Within a learned potential, amorphous Si91Ti9 oxynitride with 5% N is found to have a mass density of 2.297 g/cc, a total atom concentration of 67.062 atoms/nm³ and an average cation CN of 4.020. Ga2NiRhSr in I-4m2 was studied in r2SCAN, where its bandwidth of hyperbolic dispersion equals 0.00 eV and its interband ε2 averaged over 800–2500 nm equals 32. Ag4Ba2MgZn3 in P-4m2 was studied in r2SCAN (remark: metallic, and in good metals electrons carry most of the heat), where its K/G equals 4.91, its longitudinal elastic wave velocity (vl) equals 3.05 km/s, its shear wave velocity equals 1.22 km/s, its vm equals 1.38 km/s, its θ_Debye equals 143 K and its κ_min equals 0.37 W m⁻¹ K⁻¹. Within r2SCAN shifted to the HSE06 gap, As2Hf2O9 in C2/m is found to have a direct absorption onset at α = 1 μm⁻¹ of 6.90 eV, a calculated E_onset − Eg of 0.60 eV, a direct absorption onset at α = 10 μm⁻¹ of 7.17 eV, an α_dir(589 nm) of 0.00 per μm and an ideal solar cell efficiency for a 0.5 μm thick absorber with direct absorption only of 0.0 %. Within r2SCAN, Al2Er3Ni6 in Im-3m is found to have an elastic stiffness constant C11 of 173 GPa, an elastic stiffness constant C12 of 85.5 GPa and an elastic stiffness constant C44 of 76.0 GPa. RbCoSeCl6 in P1 was studied in r2SCAN+U+rVV10, where its me* at 3° from [10−1] equals 2.1 m_0, its me* at 12° from [1−11] equals 25 m_0 and its me* at 27° from [011] equals 36 m_0. Within LDA, Cl substituting for Te (site 4 of 4) in HfSnS2Te2 in P3m1 (1 in 12) is found to have an average DOS within approximately ±0.4 eV of the Fermi level of 0.316 states/eV per atom. Within r2SCAN, AsCNbTi in P63mc is found to have an EFG Vzz (Ti) of 0.63 ×10²¹ V/m², an EFG asymmetry parameter η at the Ti site of 0.00, a magnitude of e²qQ/h at the Ti site of 3.78 MHz, a highest Ti NQR frequency of 0.811 MHz, an EFG Vzz (Nb) of -0.83 ×10²¹ V/m² and an EFG asymmetry parameter η at the Nb site of 0.00. Within r2SCAN+rVV10, PaS6Tl2Y2 in C2/m is found to have a ⟨q_Bader⟩(Tl) of 0.64 e, a ⟨q_Bader⟩(Y) of 2.02 e, a ⟨q_Bader⟩(Pa) of 2.23 e and a ⟨q_Bader⟩(S) of -1.26 e. In experiments on unstrained Zn2SiO4 (willemite, R-3), the band gap is 5.4 eV. Within PBE0, zinc orthosilicate in I-42m (-0.5% uniaxial strain along [001]) is found to have a calculated smallest valence-to-conduction band gap at the same k-point of 5.859 eV. Within r2SCAN+rVV10, KNp2Te6Tl3 in C2/m is found to have a magnetic moment per atom of 0.00 μB per atom. AlLaO6Te in P312 (temperature: 300) was studied in r2SCAN, where its phonon thermal conductivity κph in the direction where it is highest, from the Boltzmann equation with r2SCAN at room temperature equals 8.81 W m⁻¹ K⁻¹, its direction-averaged phonon thermal conductivity of the isotopically pure crystal at room temperature from the Boltzmann transport equation with r2SCAN equals 8.32 W m⁻¹ K⁻¹, its τ_4ph⁻¹/τ_tot⁻¹ for heat-carrying modes (r2SCAN-BTE, T = 300 K) equals 4.0 %, its mean free path above which phonons carry half of the heat at room temperature (Boltzmann transport, r²SCAN) equals 29.9 nm, its BTE-calculated LTC along the a axis at room temperature using r2SCAN equals 8.81 W m⁻¹ K⁻¹ and its component of the lattice thermal conductivity tensor along b at room temperature (DFT-r2SCAN, BTE) equals 8.81 W m⁻¹ K⁻¹. ZrNiGa5 in P4/mmm was studied in r2SCAN, where its magnitude of e²qQ/h at the Ni site equals 0.556 MHz and its highest Ni NQR frequency equals 0.278 MHz. C5H9O2N in P21/c was studied in HSE06, where its calculated VBM–CBM gap equals 6.56 eV. AlMnRhTi in I-4m2 was studied in r2SCAN, where its V/N equals 14.3 Å3/atom. Within r2SCAN+rVV10, InOY3 in P1 is found to have a worst-axis resistivity scaling figure of merit ρ0 × λ of 77.0 ×10⁻¹⁶ Ω m² and a transport spin polarisation of 53 %.